Simulation summary

MACE-MPA-0 (machine-learned potential) gives rhombohedral Sc$_{3}$O (space group #167) a cell volume V (hexagonal axes) of 426.6 Å³ and a number of atoms in the cell of 24.
HSE06+D3 gives orthorhombic Ag$_{2}$GeSeS$_{2}$ (space group #36) a cell volume V of 543.4 Å³ and a number of atoms in the cell of 24.
optPBE-vdW predicts that orthorhombic SiGeC$_{2}$ (space group #40) has a cell volume V of 232.6 Å³, a number of atoms in the cell of 16 and a volume per atom of 14.54 Å³.
r2SCAN+D3(BJ) gives In4Se3S3 (space group Cm) a cell volume V (20 atoms) of 490.1 Å³ and a volume per atom of 24.50 Å³.
DFT-r2SCAN gives tetragonal WPt$_{2}$O$_{5}$ (space group #88) a cell volume V of 437.8 Å³ and a number of atoms in the cell of 32.
DFT-r2SCAN gives orthorhombic CrBeNaSe$_{3}$ (space group #63) a cell volume V of 484.3 Å³, a number of formula units Z of 4 and a volume per atom of 20.18 Å³.
PET-OMat-S (machine-learned potential) predicts that tetragonal ZnMnSrP (space group #129) has a cell volume V of 165.6 Å³, a number of formula units Z of 2 and a volume per atom of 20.70 Å³.
r2SCAN+D3 gives bowieite (Rh$_{2}$S$_{3}$) a cell volume V (20 atoms) of 310.8 Å³.